Calculated properties

DFT-LDA predicts that Al1 Ga1 K2 O4 (P2/m) has a mean electron effective mass of 0.37 electron masses.
r2SCAN meta-GGA predicts that Al1 Au1 S2 (P6_3/mmc) has a mean electron effective mass of 0.32 electron masses.
DFT (PBEsol) predicts that Ca6 Hf1 S8 (Fm-3m) has a mean electron effective mass of 0.52 electron masses.
r²SCAN+rVV10 predicts that (NH4)2SrFe(CN)6·2H2O (C2/c) has a mean electron effective mass of 3.60 electron masses.
r2SCAN meta-GGA predicts that Hf1 Mo4 O16 Zr1 (C2) (at 5 GPa) (remark: doubtful) has a mean electron effective mass of 1.99 electron masses.
DFT (PBEsol) predicts that Ag1 Al4 Sc1 Se8 (R3m) has a mean electron effective mass of 0.13 electron masses.
WC predicts that K4CdP2 (R-3m) (on the lattice of K4CdAs2) has a mean electron effective mass of 0.25 electron masses.
r²SCAN+U predicts that Fe1 O5 Sb1 Sr1 (C2/c) has a mean electron effective mass of 2.50 electron masses.
DFT (PBEsol) predicts that ScCuSnS3 (Cmc21) (remark: doubtful) has a mean electron effective mass of 0.75 electron masses.
r2SCAN meta-GGA predicts that Ba2CmRuO6 (Fm-3m) has a mean electron effective mass of 0.43 electron masses.
r²SCAN+rVV10 gives C4H10CuN12 (P2_1/c) a mean electron effective mass of 17.00 electron masses.
r2SCAN meta-GGA gives Ca1 Li1 O3 Tl1 (P2_1/m) a mean electron effective mass of 0.37 electron masses.
r2SCAN meta-GGA predicts that Al9 B1 O19 Si2 (Cm) has a mean electron effective mass of 0.46 electron masses.
r2SCAN meta-GGA gives Br6 Ge2 Pb1 (C2/m) (remark: doubtful: the cells may differ in a second way, such as a distortion that only some of them made, so their differences needn't come from the stated change) a mean electron effective mass of 0.95 electron masses.
r²SCAN+rVV10 gives Na2BiAsTe4 (P2/m) a mean electron effective mass of 0.16 electron masses.
r2SCAN meta-GGA gives Al4 As4 In1 Sb1 (R3m) a mean electron effective mass of 0.11 electron masses.